Computed values

[r2SCAN] Ca5Ge5Si2 (space group C2/m, no. 12): CIE L* = 75, color coordinate a* = 0.00, colour coordinate b* = 0.00, chroma C* = 0.00
[r2SCAN] CaY2Zn2 (space group Cmcm, no. 63): CIE L* = 76, color coordinate a* = 2, colour coordinate b* = -2, chroma C* = 3